Formula & Space group & System & expt. & Theory & Remark & Result \\
\hline
AlCu2AgO4 & I-42m, tetragonal & - & - & PET-OMat-S (machine-learned potential) & - & lowest zone-center optical phonon frequency (negative if imaginary) 79.93 cm^-1 \\
Pnma SrTa2O6(100) on P-4m2 CdZnTe2(100) [zincblende (110)], fit 2 & - & - & - & r²SCAN+rVV10 with HSE06 band edges & - & valence band offset Ev(film) − Ev(substrate) -3.51 eV; conduction band offset Ec(film) − Ec(substrate) -0.239 eV \\
Ca2AuGeSi2 & Fmmm & - & - & DFT-r2SCAN & - & average volume per atom 21.6 Å^3/atom \\
YAgSnS3 & C2/m & - & - & DFT-r2SCAN & - & average Bader volume of Ag 19.8 Å3; average Bader volume of Y 14.3 Å3; average Bader volume of Sn 22.7 Å3; average Bader volume of S 26.3 Å3 \\
wurtzite BeO & P6_3mc, hexagonal & F–B defect pair (F_O–B_Be) & - & DFT-HSE06 & B_Be–F_O can rearrange into a lower defect & (2+/+) CTL above the VBM 5.92 eV; (2+/+) CTL below the CBM 3.66 eV; (+/0) CTL above the VBM 6.15 eV; (+/0) CTL below the CBM 3.42 eV; (0/-) CTL above the VBM 7.67 eV; (0/-) CTL below the CBM 1.91 eV \\
orthorhombic YFeO3(001)/cubic SrTiO3(110) heterojunction & - & - & - & r²SCAN+rVV10 with HSE06 band edges & - & valence band offset Ev(film) − Ev(substrate) 0.677 eV; conduction band offset Ec(film) − Ec(substrate) 0.972 eV \\
InAgAuPd & I-4m2, tetragonal & -1.2% equibiaxial strain in (100) & - & DFT-HSE06 & - & lowest zone-center optical phonon frequency (negative if imaginary) 88.83 cm^-1 \\
tetragonal TiAl(101)/cubic Nb3Sn(111) junction & - & - & - & r²SCAN+rVV10 & - & work per unit area to separate the interface into two free surfaces 3.30 J/m^2; minimum interfacial distance 2.60 Å; work function difference (film minus the substrate) 0.68 eV \\
α-AgGaO2 & R-3m & - & band gap 2.38 eV (α, delafossite) & DFT-HSE06 & - & computed electronic band gap 2.04 eV \\
ordered Ge0.5Si0.5O2 & Cmmm, orthorhombic & at p = 3 GPa & - & PET-OMat-S (machine-learned potential) & - & lattice thermal conductivity (κxx + κyy + κzz)/3 at 300 K 45.27 W/(m·K); average lattice thermal conductivity of the isotopically pure crystal at 300 K 47.24 W/(m·K) \\
Si(001) contacted by Er3Si5, with Sr segregated at the interface & - & - & - & DFT-r2SCAN & - & interfacial energy 0.67 J/m^2 \\
delafossite PtCoO2(01-12)/hexagonal CuScO2(10-10) junction & - & - & - & r²SCAN+rVV10 & - & minimum interfacial distance 1.94 Å; interface dipole barrier 0.660 eV \\
Al5P2As2Sb & R3m, rhombohedral & - & - & GFN1-xTB (tight binding) & - & average volume per atom 22.1 Å^3/atom \\
Ag3GeBr2F6 & C2/m, monoclinic & - & - & DFT-r2SCAN & - & 4d-projected electron count per Ag site in the occupied bands 9.8; centre of gravity of the occupied Ag 4d states with respect to the Fermi energy -2.26 eV; 4s-projected electron count per Ge site in the occupied bands 0.5; centre of gravity of the occupied Ge 4s states with respect to the Fermi energy -8.60 eV; 4p-projected electron count per Ge site in the occupied bands 0.7; centre of gravity of the occupied Ge 4p states with respect to the Fermi energy -5.83 eV \\
AlGeTe3 & P-31m & - & - & r²SCAN+rVV10 & - & conduction-band effective mass 0.39 mₑ \\
CaSeF6 & R-3, rhombohedral & hole carriers & - & r²SCAN + SOC & - & (S²σ/τ)_max at T = 300 K 16 ×10¹⁰ W/(m K² s); (S²σ/τ)_max at T = 600 K 18 ×10¹⁰ W/(m K² s); (S²σ/τ)_max at T = 900 K 15 ×10¹⁰ W/(m K² s) \\
Sn3Hg2S8 & C2/m, monoclinic & (100) face & - & r²SCAN+rVV10 & - & surface formation energy 0.18 J/m^2 \\
Al2AgIr2CoTi2 & P-4m2, tetragonal & - & - & DFT-r2SCAN & metallic, and in good metals electrons carry most of the heat & Pugh ratio (K/G) 2.46; longitudinal speed of sound 5.45 km/s; vt 2.80 km/s; Debye-averaged speed of sound 3.13 km/s; Debye temperature (ΘD) 384 K; κph,min 1.0 W/(m·K) \\
Pd2Ni3V & Cmmm, orthorhombic & - & - & DFT-r2SCAN & - & 3d-projected electron count per V site in the occupied bands 3.8; centre of gravity of the occupied V 3d states with respect to the Fermi energy -2.64 eV; 3d-projected electron count per Ni site in the occupied bands 8.8; centre of gravity of the occupied Ni 3d states with respect to the Fermi energy -1.82 eV; 4d-projected electron count per Pd site in the occupied bands 9.3; centre of gravity of the occupied Pd 4d states with respect to the Fermi energy -3.73 eV \\
ZnPb3Se4 & I-42m, tetragonal & lattice fixed to that of Hg3ZnSe4 & - & DFT-r2SCAN & - & average distance from each atom to its closest neighbor 2.462 Å; mean distance d_avg of the 4 nearest atoms from the Pb site 2.745 Å \\
C14H8N2O6U & P-1, triclinic & (101) face, half a plane of O2H2 termination above 2 H, from the bulk band edges & - & r²SCAN+rVV10 & - & surface electron affinity χ 4.25 eV \\
Zn4Mg6La & P-6m2, hexagonal & - & - & DFT-r2SCAN & - & color coordinate L* 85; a* value 1; colour coordinate b* 1; CIELAB chroma 1 \\
InCuPt2 & Cmmm, orthorhombic & - & - & DFT-PBEsol & - & lowest zone-center optical phonon frequency (negative if imaginary) 41.11 cm^-1; electron-phonon coupling parameter 0.185; 300 K electron mean free path 19.01 nm \\
C6H5O4N3 & P2_1/c, monoclinic & - & - & DD-RSH-CAM & - & computed electronic band gap 4.04 eV \\